DFT results

compound & symmetry & system & method & remark & result \\
\hline
Li$_{2}$SnF$_{6}$ (lithium hexafluorostannate) & P$\bar{3}$1m & - & r2SCAN & - & electron density of states mass 0.81 m_e; effective density of conduction states at 300 K 1.8e+19 per cm³; hole mass 12 m_e; hole density of states mass 25 m_e; effective density of valence states at 300 K 3.1e+21 per cm³; distance to the next valence band 0.00 eV \\
AuInSnS$_{3}$ & Cmcm & - & r2SCAN shifted to the HSE06 gap & - & calculated onset above band gap 0.12 eV; onset of direct absorption at 10 per μm 2.23 eV; direct absorption at 589 nm 4.5 per μm; efficiency of an ideal solar cell 0.5 μm thick by direct absorption 25.1 % \\
La$_{3}$YFe$_{4}$O$_{12}$ & Pm & - & r2SCAN+U and HSE06 & signs depend on the cell's orientation & piezoelectric strain coefficient (d11) -2.3 pC/N; piezoelectric strain coefficient (d12) 0.2 pC/N; piezoelectric strain coefficient (d13) 1.8 pC/N; piezoelectric strain coefficient (d15) 0.2 pC/N; piezoelectric strain coefficient (d24) -1.9 pC/N; piezoelectric strain coefficient (d26) -2.3 pC/N \\
Sn$_{2}$SiGe$_{3}$ & Pmm2 & phosphorus-for-germanium substitution (next to 2 Ge and 2 Si), 1/12 substitution & HSE06 & doubtful: it includes the strain energy of another functional's geometry & substitution energy 0.60 eV \\
ScPd$_{3}$(111) on top of Nb$_{2}$O$_{5}$(100) & - & - & r2SCAN+rVV10 & this method failed a lab check: work of separation & work of separation 1.56 J/m² \\
Ag2GaBSe4 & I-4 & holes & HSE06 + SOC & - & highest power factor over relaxation time (300 K) 24 ×10¹⁰ W/(m K² s); highest power factor over relaxation time (600 K) 50 ×10¹⁰ W/(m K² s); highest power factor over relaxation time (900 K) 64 ×10¹⁰ W/(m K² s) \\
C$_{4}$H$_{4}$Br$_{2}$CuN$_{8}$O$_{6}$ & P2$_{1}$/c & - & r2SCAN+rVV10 & - & hole mass (at 2° from c) 5.8 m_e; hole mass (along b) 17 m_e \\
Mg$_{6}$Pd$_{5}$Sn & Immm & - & r2SCAN & - & interband ε2 (0.5 eV) 96; interband ε2 (0.75 eV) 48; interband ε2 (1 eV) 25; interband ε2 (1.25 eV) 17; interband ε2 (1.5 eV) 12; interband ε2 (2 eV) 10 \\